Calculated properties

1. K2PtTeSe [Imm2, #44]: r2SCAN+rVV10 shifted to the HSE06 gap calculated optical absorption onset relative to E_g 0.78 eV, lowest photon energy with direct absorption coefficient α_dir ≥ 10 μm⁻¹ 2.68 eV, direct absorption coefficient at 589 nm 0.00 per μm, theoretical maximum power conversion efficiency of a 0.5 μm thick solar cell from direct absorption 8.3 %
2. Mn2ZrS4 [P4122, #91]: r2SCAN energy above hull (E_hull) 21 meV atom⁻¹, cohesive energy per atom 4.81 eV atom⁻¹, density ρ 3.73 g/cm^3
3. Ti2Sb [I4/mmm, #139]: r2SCAN density ρ 6.35 g/cm^3
4. a-Te76Ge24: r2SCAN with HSE06's shift (remark: a learned potential made the glass; this method failed a lab check: Tauc gap, between like materials) calculated optical band gap E_g from the Tauc plot 0.671 eV